r2SCAN with HSE06 band edges gives a germanium-for-gallium substitution in zinc-blende GaAs (in the growth that favours it most) (remark: further charges may be stable) a defect formation energy at mid-gap of 0.36 eV.
GGA-PBEsol gives the tetragonal ScFe₄P₂(100) surface (P4₂/mnm) (10.2 Å film) a surface energy per unit area of 2.79 J/m^2.
G0W0 with the Bethe-Salpeter equation (from r2SCAN) gives ScGaAl2O6 (Pna21) a theoretical optical gap E_opt from G_0W_0 plus the Bethe-Salpeter equation of 6.13 eV, an energy of the lowest-lying direct excitonic state at the G₀W₀+BSE level of 6.13 eV and a theoretical exciton binding energy E_b accounted for in the optical band gap of 0.52 eV.
r²SCAN predicts that Sr6Ag2Al (Fmmm) has an elastic stiffness C44 of 11.8 GPa, an elastic stiffness C55 of 19.1 GPa and an elastic stiffness C66 of 11.8 GPa.
GGA-PBEsol gives MgZr3O (Pm-3m) a lowest zone-centre optic mode frequency (negative when imaginary) of 79.74 cm⁻¹.
r2SCAN with HSE06 band edges predicts that a native oxygen interstitial in kyanite-type Al₂GeO₅ (P1̄) has a ZPL energy for hole capture by the -2 charge state of 3.30 eV and a luminescence band maximum for radiative capture of a hole by the defect with charge -2 of 1.81 eV.
r²SCAN gives SrPd2Ge2 (P4/nmm) a shortest Pd–Ge distance of 2.53 Å and a shortest Sr–Pd distance of 3.34 Å.
r2SCAN shifted to the HSE06 gap gives KP2TeO8 (P-3) a theoretical onset–gap separation (E_onset − E_gap) of 1.82 eV, a threshold energy for direct absorption of 10 per micrometer of 3.04 eV, a direct optical absorption coefficient α at λ = 589 nm of 0.00 per μm and an ideal solar cell efficiency for a 0.5 μm thick absorber with direct absorption only of 1.5 %.
r2SCAN+rVV10 predicts that KNdS2 (R-3m) (at 300 K) has a percentage ratio of third-order to harmonic forces under classical thermal sampling of 21, a four-phonon percentage of the total scattering rate of heat-carrying phonons of 8 and a wave-like tunneling share of κ_L in percent of 2.
r2SCAN+rVV10 gives monoclinic Ba(IO₃)₂·H₂O (C2/c) a net magnetic moment μ of 0.00 μB/atom.
r2SCAN + SOC gives cubic FrZnF₃ (Pm3̄m) a bandgap (r2SCAN, SOC included) of 3.61 eV.
r²SCAN gives Y2Ir5B4 (Fmmm) a plasma frequency ω_p of 3.09 eV, a root mean square (RMS) electron velocity on the Fermi surface of 4.15 ×10⁵ m/s, an interconnect figure of merit ρλ of 23.3 ×10⁻¹⁶ Ω m², a smallest principal plasma frequency of 2.56 eV, a largest intraband plasma frequency of 3.89 eV and a product of resistivity and electron mean free path along the most favourable axis of 15.9 ×10⁻¹⁶ Ω m².
r²SCAN predicts that monoclinic CaMgCuAl (C2/m) has a N_3d(E_F) of Ca in states/(eV·Ca atom) of 0.65, a N_3d(E_F) of Cu in states/(eV·Cu atom) of 0.12 and a N_3p(E_F) of Al in states/(eV·Al atom) of 0.83.
r²SCAN gives BaSiO3 (Pnma) a ρ of 4.41 g/cc and a cohesive energy of 6.27 eV per atom. When BaSiO3 (P212121) is measured, the density is 4.4 g/cm³ (given as specific gravity).
r2SCAN+rVV10 shifted to the HSE06 gap predicts that monoclinic C₁₄H₁₆O₃ (P2₁/m) has a threshold energy for direct absorption of 10 per micrometer of 3.14 eV and a direct optical absorption coefficient α at λ = 589 nm of 0.00 per μm.
r2SCAN+D3(BJ) gives GaBiS (C2/m) (-0.5% biaxial strain in the (100) plane) a ΔE vs. the undeformed cell of 0.311 meV atom⁻¹ and an avg. in-plane stress (+ = tension) of -0.305 GPa.
r²SCAN predicts that tetragonal Eu₂Sc₂Ge₂O (I4/mmm) has an ε_2 at 0.5 eV excluding the intraband (Drude) term of 29, an ε_2 at 0.75 eV excluding the intraband (Drude) term of 21, an ε_2 at 1 eV excluding the intraband (Drude) term of 14, an ε_2 at 1.25 eV excluding the intraband (Drude) term of 14, an ε_2 at 1.5 eV excluding the intraband (Drude) term of 13 and an ε_2 at 2 eV excluding the intraband (Drude) term of 14.
r2SCAN+rVV10 gives triclinic Sc₁₂Ir₃Br₁₆ (P1̄) a theoretical insulating-spin bandgap of 1.11 eV.
r²SCAN predicts that tetragonal ThCu₂Si₂ (I4/mmm) has an ε_2 at 3 eV excluding the intraband (Drude) term of 20 and an ε_2 at 5 eV excluding the intraband (Drude) term of 8.7.
r²SCAN gives orthorhombic NaLi₂Se₃S₆ (Imm2) a volume per atom of 22.2 Å³/atom.
r2SCAN + SOC gives holes in monoclinic BiTeSe (C2/m) (remark: The undoped crystal's own electrons and holes change the coefficient by 10 μV/K or more up to 10¹⁹ per cm³ at 600 K and up to 10²⁰ at 900 K, and the second set's often at heavier doping and lower temperature too. Those values hang on the gap, and on giving electrons and holes the same relaxation time. r2SCAN usually makes a gap too narrow. HSE06 gives these bands a gap of 0.33 eV) a S at carrier concentration 1e+18 cm⁻³ and T = 600 K of 71 μV K⁻¹, a S at carrier concentration 1e+19 cm⁻³ and T = 600 K of 264 μV K⁻¹, a S at carrier concentration 1e+20 cm⁻³ and T = 600 K of 214 μV K⁻¹ and a S at carrier concentration 1e+21 cm⁻³ and T = 600 K of 86 μV K⁻¹.
r2SCAN+rVV10 gives cubic Fr₂NaInBr₆ (Fm3̄m) a zz component of the Fr electric-field-gradient tensor in its principal axis system of 0.00 ×10²¹ V/m², a zz component of the Na electric-field-gradient tensor in its principal axis system of 0.00 ×10²¹ V/m², a zz component of the In electric-field-gradient tensor in its principal axis system of 0.00 ×10²¹ V/m², a zz component of the Br electric-field-gradient tensor in its principal axis system of 26.0 ×10²¹ V/m², a quadrupole asymmetry parameter for bromine of 0.00 and a magnitude of the Br quadrupole coupling constant of 194 MHz.
a fit to the RPA's screening (on r2SCAN's bands) gives trigonal Sb(BO₃)(TeO₃) (P3) a reciprocal screening length of 1.39 Å⁻¹.
r2SCAN with HSE06 band edges predicts that a cobalt interstitial in β-Ga₂O₃ (C2/m) (in the growth that favours it most) (remark: further charges may be stable) has an E_form at the VBM (q = +4) of -4.73 eV, an E_form at the VBM (q = +3) of -3.92 eV, an E_form at the VBM (q = +1) of 0.33 eV, an E_form at the VBM (q = 0) of 4.37 eV and an E_form at the VBM (q = -1) of 8.96 eV.